{"compound": "CaMg30NbO32", "space_group": "P4/mmm", "method": "DFT-r2SCAN", "average Ca Bader charge [e]": 1.46, "average Mg Bader charge [e]": 1.74, "average Nb Bader charge [e]": 1.41, "average O Bader charge [e]": -1.72}
{"compound": "Ga4SnSb2Te", "space_group": "I-42m", "method": "r2SCAN+rVV10", "volume [Å3/atom]": 29.0}
{"compound": "LaAlIrO6", "space_group": "P-31c", "method": "DFT-r2SCAN", "valence-band hole effective mass within the ab plane [mₑ]": 3.9, "effective hole mass along the crystallographic c axis [mₑ]": 2.9}
{"compound": "Sc4PdPtCu2", "space_group": "R-3m", "method": "DFT-r2SCAN", "G-modulus [GPa]": 41.0, "modulus of elasticity [GPa]": 110, "Poisson coefficient": 0.34, "crystal density [g/cc]": 7.27, "bulk modulus of elasticity [GPa]": 116, "universal anisotropy index A^U": 0.16}
{"compound": "La2RhAu", "space_group": "Amm2", "method": "DFT-r2SCAN", "occupation n_5d per Au atom": 9.5, "centre of gravity of the occupied Au 5d states with respect to the Fermi energy [eV]": -5.23}
{"compound": "film of Cu3Ge(100) on BeO(10-10)", "method": "r2SCAN+rVV10", "remark": "this method failed a lab check: work of separation", "W_sep [J/m^2]": 0.867}
{"compound": "Ca5N2S2", "space_group": "C2/m", "method": "DFT-r2SCAN", "highest polar longitudinal optical phonon frequency [1/cm]": 498}
{"compound": "Ac6US12", "space_group": "R-3", "method": "r2SCAN+rVV10", "occupation n_3p per S atom": 4.5, "occupied S 3p band centre relative to the VBM [eV]": -1.58}
{"compound": "Pd3P2S8", "space_group": "P-3m1", "system": "at 300 K", "method": "r2SCAN+rVV10", "cubic-to-harmonic force ratio in percent at classical thermal displacements": 18, "percent 4-phonon contribution to τ⁻¹ of heat-carrying phonons": 8, "percentage contribution of tunneling to thermal conductivity": 3}
{"compound": "tungstenite (WS2)", "space_group": "P63/mmc", "system": "O_S-Nb_W pair", "method": "DFT-HSE06", "total magnetisation (charge state -1) [μB]": 0}
{"compound": "MnSn(PO4)2", "space_group": "P21/m", "method": "r2SCAN+U", "C44 [GPa]": 40.7, "C55 [GPa]": 38.1, "C66 [GPa]": 28.7, "C15 [GPa]": 1.9, "C25 [GPa]": -3.8, "C35 [GPa]": 17.6}
{"compound": "GaCr4Se8", "space_group": "F-43m", "system": "at 300 K", "method": "DFT-r2SCAN", "phonon frequency below which 50% of the heat is carried [1/cm]": 40, "phonon frequency below which 90% of the heat is carried [1/cm]": 87}
{"compound": "VFeSi", "space_group": "Pnma", "method": "DFT-r2SCAN", "electric field gradient Vzz at V [×10²¹ V/m²]": 1.16, "vanadium electric field gradient (EFG) asymmetry parameter": 0.40, "magnitude of CQ(V) [MHz]": 1.45, "highest nuclear quadrupole resonance frequency of vanadium [MHz]": 0.306, "electric field gradient Vzz at Fe [×10²¹ V/m²]": 1.81, "iron electric field gradient (EFG) asymmetry parameter": 0.71}
{"compound": "CaCuSi3", "space_group": "I4mm", "method": "DFT-r2SCAN", "Ca 3d partial density of states at the Fermi level per eV per Ca atom": 0.10, "Cu 3d partial density of states at the Fermi level per eV per Cu atom": 0.045, "Si 3p partial density of states at the Fermi level per eV per Si atom": 0.17}
{"compound": "Ag3P11", "space_group": "Cm", "system": "Ge_P center, site 4b at 0.33 0.28 0.27, in the growth that favours it most", "method": "r2SCAN with HSE06 band edges", "defect formation energy at mid-gap [eV]": 0.38}
{"compound": "acetamide (C2H5NO)", "space_group": "R3c", "method": "r2SCAN+rVV10", "conduction-band density-of-states effective mass [mₑ]": 2.3, "effective density of states at the conduction band edge at 300 K [cm⁻³]": 8.7e+19, "energy separation to the next conduction band [eV]": 0.21, "mh [mₑ]": 7.4, "hole density-of-states effective mass [mₑ]": 8.2, "300 K effective density of valence-band states NV [cm⁻³]": 5.9e+20}
{"compound": "Sr3WN4", "space_group": "Pmn21", "system": "N_i center, in the growth that favours it most", "method": "r2SCAN with HSE06 band edges", "remark": "further charges may be stable", "energy of formation for net charge +1 with the electron chemical potential at the VBM [eV]": 1.55, "energy of formation for net charge 0 with the electron chemical potential at the VBM [eV]": 2.30, "energy of formation for net charge -1 with the electron chemical potential at the VBM [eV]": 4.15, "energy of formation for net charge -2 with the electron chemical potential at the VBM [eV]": 7.45, "energy of formation for net charge -3 with the electron chemical potential at the VBM [eV]": 10.44}
{"compound": "InAsSb (Sb content 93.75%)/InGaSb (In content 56.25%) heterostructure (substrate: InP0.0625Sb0.9375(001))", "method": "HSE06 with spin–orbit coupling", "remark": "a layer has next to no gap", "conduction band offset Ec(In0.5625Ga0.4375Sb) − Ec(InAs0.0625Sb0.9375) [eV]": 0.017, "valence band offset Ev(InAs0.0625Sb0.9375) − Ev(In0.5625Ga0.4375Sb) [eV]": -0.102, "calculated Eg(InAs0.0625Sb0.9375) [eV]": 0.008, "calculated Eg(In0.5625Ga0.4375Sb) [eV]": -0.078}
{"compound": "Sn2Nb2O7", "space_group": "Fd-3m", "method": "DFT-r2SCAN", "occupation n_5s per Sn atom": 1.8, "occupied Sn 5s band centre relative to the VBM [eV]": -4.44, "occupation n_5p per Sn atom": 0.9, "occupied Sn 5p band centre relative to the VBM [eV]": -4.68, "occupation n_4d per Nb atom": 2.5, "occupied Nb 4d band centre relative to the VBM [eV]": -5.84}
{"compound": "Y2Rh5AgGe2", "space_group": "P4/mbm", "method": "DFT-r2SCAN", "bulk resistivity times mean free path along the axis where the product is largest [×10⁻¹⁶ Ω m²]": 27.8}
{"compound": "CdZn2Te3", "space_group": "Cc", "system": "Te on Cd's site", "method": "r2SCAN+rVV10 with HSE06 band edges", "charge-state transition level (-/2-) referenced to the VBM [eV]": 1.50, "charge-state transition level (-/2-) under the CBM [eV]": 0.51}
{"compound": "Nb3SiTe6", "space_group": "Pnma", "system": "(010) surface", "method": "r2SCAN+D4", "surface formation energy [J/m^2]": 0.15}
{"compound": "HfZrMoZn", "space_group": "P4mm", "system": "(110) surface, 11.9 Å film", "method": "MACE-MPA-0 (machine-learned potential)", "surface formation energy [J/m^2]": 1.81}
{"compound": "amorphous Zr0.47La0.28Y0.25O1.735", "method": "r2SCAN+rVV10", "remark": "a learned potential made the glass", "κ_min (Cahill-Pohl, 300 K) [W/mK]": 0.92, "high-temperature minimum thermal conductivity (Cahill model) [W/mK]": 1.0, "longitudinal sound speed cL [km/s]": 5.39, "shear wave velocity [km/s]": 2.76}